First-principles data

FeCrV₂ (Fm3̄m, #225) by r²SCAN + SOC => μ_orb of V (spins ∥ a) -0.023 μB, μ_orb of Cr (spins ∥ a) -0.007 μB, μ_orb of Fe (spins ∥ a) 0.034 μB
BeCd₂SeTe₂ (Imm2, #44) by optB88-vdW => atomic volume 29.0 Å3/atom
lithium peroxide (Cmce, #64) by r²SCAN shifted to the HSE06 gap => photon energy hν at the 1 per micron onset of direct absorption 5.82 eV, computed absorption onset relative to the band gap 0.53 eV, photon energy hν at the 10 per micron onset of direct absorption 6.19 eV, linear absorption coefficient (direct transitions, 589 nm) 0.00 per μm, photovoltaic efficiency limit of a 0.5 μm film from direct optical transitions 0.0 %
Nb₂TaTi (P4/mmm, #123) by r²SCAN => unscreened Drude ħω_p 6.15 eV, minimum Drude plasma frequency over polarization directions 5.84 eV, lowest plasmon excitation energy 13.79 eV, −Re(ε)/Im(ε) at a wavelength of 633 nm 0.33, opaque-surface solar absorptance α_sol 33 %, luminous transmittance T_lum for a 10 nm thin film 31 %
AgPd₂Mg₈ (C2/m, #12) by r²SCAN (remark: metallic, and in good metals electrons carry most of the heat) => ratio of bulk modulus to shear modulus 2.34, longitudinal sound velocity 4.71 km/s, shear sound velocity 2.46 km/s, average elastic wave velocity v_m 2.75 km/s, Debye characteristic temperature 308 K, theoretical minimum κ_L 0.76 W/mK
Ca₄Se₃S (P4/mmm, #123) by r²SCAN+rVV10 => atomic volume 25.1 Å3/atom
interface of YGaₓLu₁₋ₓO₃ (x = 0.25) with KTaₓNb₁₋ₓO₃ (x = 0.5), coherently strained to (001)-oriented SrTiO₃ by a dielectric-dependent hybrid + SOC => VBO (first layer relative to the second layer) 0.439 eV, computed E_g(first layer) 5.991 eV, computed E_g(second layer) 3.378 eV
Rh₂ThGe₂ (I4/mmm, #139) by r²SCAN => volume-specific absorption cross-section σ_abs/V of a small sphere in H₂O (400–700 nm) 16 μm²/μm³, volume-specific absorption cross-section σ_abs/V of a small sphere in H₂O (700–1350 nm) 6.1 μm²/μm³
VSr₂N₃ (C2/c, #15), point defect v_Sr, site 8f at 0.25 0.2 0.85, in the growth that favours it most by r²SCAN with HSE06 band edges => charge-state +1 formation energy (E_F at the VB maximum) 3.41 eV, charge-state -2 formation energy (E_F at the VB maximum) 5.17 eV
BeCu₂SiS₄ (I4̄2m, #121), point defect Hᵢ by r²SCAN with HSE06 band edges => (+/-) level relative to the valence band maximum 1.04 eV, (+/-) level's depth below the conduction band minimum 1.67 eV
C₄H₁₄Cl₂N₂Pd (P2₁/c, #14) by r²SCAN+rVV10 => main component V_zz of the EFG tensor at N -4.46 ×10²¹ V/m², N quadrupolar asymmetry parameter η_Q 0.60, magnitude of the N quadrupole coupling constant 2.21 MHz, frequency of the uppermost N NQR line 1.98 MHz, main component V_zz of the EFG tensor at Cl 16.2 ×10²¹ V/m², Cl quadrupolar asymmetry parameter η_Q 0.14
TlMgRbF₄ (I4mm, #107) by r²SCAN => computed min. direct gap 4.657 eV
AuRbS₃ (C2/c, #15) by r²SCAN+rVV10 shifted to the HSE06 gap => static index of refraction (electronic only) 2.29, electronic part of the relative permittivity (ε_el) 5.24, refractive index n (λ = 589 nm) 2.44, long-wavelength birefringence 0.368, birefringence value (Δn) at λ = 589 nm 0.459, ν_d 9.7
LaY2AlN (P4/mmm) by r²SCAN => ρλ along the worst axis 25.6 ×10⁻¹⁶ Ω m²
Sr3ScP3 (P21/c), Zr on Sc's site, in the growth that favours it most by r²SCAN+rVV10 with HSE06 band edges => charge-state +1 formation energy (E_F at the VB maximum) -0.93 eV, charge-state 0 formation energy (E_F at the VB maximum) 0.72 eV, charge-state -1 formation energy (E_F at the VB maximum) 3.06 eV
CoNi6Al (P4/mmm) by r²SCAN => magnitude of the Al quadrupole coupling constant 0.325 MHz, frequency of the uppermost Al NQR line 0.098 MHz
Zr₉LaO₂₀ (P1, #1) by r²SCAN, with HSE06's ε∞ => total (electronic + ionic) dielectric constant 26.1
SnAlLiO₄ (Imma, #74) by HSE06 => computed band gap E_g 4.87 eV
Ta₂Cd₄O₉ (P3̄c1, #165) by r²SCAN => atomic volume 13.0 Å3/atom
GaCuPdMg₃Y₃ (P6̄, #174) by r²SCAN => main component V_zz of the EFG tensor at Pd 10.0 ×10²¹ V/m², Pd quadrupolar asymmetry parameter η_Q 0.00, magnitude of the Pd quadrupole coupling constant 160 MHz, frequency of the uppermost Pd NQR line 47.9 MHz, main component V_zz of the EFG tensor at Cu 1.67 ×10²¹ V/m², Cu quadrupolar asymmetry parameter η_Q 0.00
Ag2PdO2 (Immm) by r²SCAN + SOC (remark: The undoped crystal's own electrons and holes change the coefficient by 10 μV/K or more up to 10¹⁸ per cm³ at 300 K, up to 10²⁰ at 600 K and up to 10²⁰ at 900 K, and the second set's often at heavier doping and lower temperature too. Those values, of which some even have their sign reversed, hang on the gap, and on giving electrons and holes the same relaxation time. r2SCAN usually makes a gap too narrow. HSE06 gives these bands a gap of 1.10 eV) => thermopower S (undoped, c direction, 300 K) -512 μV K⁻¹, thermopower S (undoped, c direction, 600 K) -267 μV K⁻¹, thermopower S (undoped, c direction, 900 K) -193 μV K⁻¹
WNi4 (I4/m), +2% uniaxial strain along [100], other dimensions held by CHGNet 0.3.0 (machine-learned potential) => frequency of the lowest Γ-point optical mode (negative values denote imaginary frequencies) 111.6 cm-1
Ca₂BO₃Cl (P2₁/c, #14) by r²SCAN => shear elastic modulus 33.2 GPa, tensile modulus 85.9 GPa, Poisson ratio 0.29, density ρ 2.78 g/cm³, bulk modulus under hydrostatic loading 67.2 GPa, Ranganathan–Ostoja-Starzewski anisotropy index 0.53
BiSnBa (Immm, #71) by r²SCAN+rVV10 => N(E_F) including spin-orbit coupling 0.36 per eV per atom
SrInBF₆ (P1, #1) by r²SCAN+rVV10 => bulk modulus 17 GPa
CmOBr (P4/nmm, #129) by r²SCAN+rVV10 => magnitude of the Br quadrupole coupling constant 38.8 MHz, frequency of the uppermost Br NQR line 19.4 MHz
a-Ag₀.₀₅Sb₀.₃₉Se₀.₅₆ by r²SCAN+rVV10 (remark: a learned potential made the glass) => high-frequency dielectric constant 11.3, static permittivity ε_s 27.5
RhNaRb₂I₄Br₂ (C2/m, #12), at 4 GPa by GGA-PBEsol => computed band gap E_g 0.89 eV
Mg5Ga (Amm2) by r²SCAN => shear elastic modulus 16.4 GPa, tensile modulus 43.6 GPa, Poisson ratio 0.33, density ρ 2.50 g/cm³, bulk modulus under hydrostatic loading 43.3 GPa, Ranganathan–Ostoja-Starzewski anisotropy index 0.84
Ta3Rh5 (Cmmm) by r²SCAN => unscreened Drude ħω_p 4.18 eV, minimum Drude plasma frequency over polarization directions 3.54 eV, opaque-surface solar absorptance α_sol 41 %, luminous transmittance T_lum for a 10 nm thin film 16 %, width of the photon-energy range with hyperbolic dispersion 0.00 eV, average interband ε₂ between 800 and 2500 nm 40
Al₂Ni₃Y (P6/mmm, #191) by r²SCAN => Y 4d partial density of states at the Fermi level per eV per Y atom 0.57, Ni 3d partial density of states at the Fermi level per eV per Ni atom 0.40, Al 3p partial density of states at the Fermi level per eV per Al atom 0.36
In₂Pd₄La₃ (C2/m, #12) by r²SCAN => bulk modulus 78 GPa